Simulation summary

Q: What does DFT (PBEsol) give for Sn2Ni2PbO7 (I4/mmm) (remark: not the ground state)?
A: The magnetic moment per atom is 0.31 μB per atom.

Task: estimate the r2SCAN meta-GGA result for MgSe (P-62m).
Answer: magnetic moment per atom 0.00 μB per atom

Task: estimate the r²SCAN+U+rVV10 result for Rb2PbNiBr6 (Fm-3m).
Answer: magnetic moment per atom 0.00 μB per atom

Q: What does r²SCAN+rVV10 give for Al2CO (Pna21)?
A: The magnetic moment per atom is 0.00 μB per atom.

Task: estimate the SCAN result for alpha-MnSO4 (biaxially strained by -1.2% in the (001) plane).
Answer: magnetic moment per atom 0.83 μB per atom

Q: What does r²SCAN+rVV10 give for NpAuRbTe3 (Cmcm)?
A: The magnetic moment per atom is 0.00 μB per atom.

Q: What does r2SCAN meta-GGA give for GaAu2La5 (I4/mcm)?
A: The magnetic moment per atom is 0.12 μB per atom.

Q: What does r2SCAN meta-GGA give for FeMnAs (Pnma)?
A: The magnetic moment per atom is 0.64 μB per atom.

Task: estimate the r²SCAN+U result for Li2MgMnBr6 (R3).
Answer: magnetic moment per atom 0.00 μB per atom

Q: What does r2SCAN meta-GGA give for AlTi2Hf (P4/mmm)?
A: The magnetic moment per atom is 0.00 μB per atom.

Q: What does r2SCAN meta-GGA give for Ti7Ga (Fm-3m)?
A: The magnetic moment per atom is 0.00 μB per atom.

Q: What does r²SCAN+U+rVV10 give for CuTlRbBr4 (P2_1)?
A: The magnetic moment per atom is 0.00 μB per atom.